We ran GFN1-xTB (tight binding) on In₂Ga₃BP₆ (Pmm2) and found that its volume of the unit cell is 259.5 Å³ and its number of atoms in the cell is 12.
When CaPtAl (Pnma) is calculated with r²SCAN, the conventional cell volume is 238.7 Å³ and the number of formula units Z is 4.
When Ce₂CrRhP₂O₂ (P4̄m2) is calculated with r²SCAN, the unit cell volume (Z = 1) is 130.4 Å³ and the volume per atom is 16.30 Å³.
We ran r2SCAN+rVV10 on Zr₃C₂ (P3̄m1) and found that its volume of the unit cell is 78.15 Å³ and its number of formula units Z is 1.
When Sn (Imma) is calculated with CHGNet 0.3.0 (machine-learned potential) (remark: doubtful), the unit-cell volume is 119.4 Å³, the number of atoms in the cell is 4 and the volume per atom is 29.85 Å³.
When Ba₄IrIn (C2/c) is calculated with r²SCAN, the unit cell volume (24 atoms) is 952.8 Å³.
We ran r²SCAN on Mg₃La₃Pt₂Ni (P6̄2m) and found that its cell volume is 208.2 Å³ and its number of formula units Z is 1.
We ran GGA-PBEsol on TaV₃Co₄Ge₄ (Pm) and found that its conventional cell volume (12 atoms) is 153.0 Å³ and its volume per atom is 12.75 Å³.
We ran HSE on diamond cubic Si (Fd3̄m) and found that its unit cell volume is 161.0 Å³ and its number of atoms in the cell is 8.
When BaAl₂TiO₆ (C2/m) is calculated with r2SCAN+rVV10, the unit cell volume is 266.4 Å³ and the number of formula units Z is 2.
We ran SevenNet-l3i5 (machine-learned potential) on ScZrNi₄Al₂ (P6̄m2) and found that its unit-cell volume (Z = 1) is 117.4 Å³ and its volume per atom is 14.68 Å³.
We ran r²SCAN on KIrSe₂ (R3m) and found that its unit cell volume (hexagonal axes) is 277.7 Å³ and its number of atoms in the cell is 12.
When La3Ga11 (Immm) is calculated with r2SCAN+rVV10, the unit cell volume is 570.1 Å³ and the number of formula units Z is 2.
We ran GGA-PBE on tetragonal CsAuCl3 perovskite (I4/mmm) and found that its volume of the unit cell is 658.4 Å³ and its number of formula units Z is 4.
We ran r²SCAN on delafossite LaCuO₂ and found that its cell volume (hexagonal axes, Z = 3) is 217.0 Å³.
When RuPN (Pmn2₁) is calculated with MACE-MPA-0 (machine-learned potential), the unit cell volume (Z = 2) is 71.28 Å³.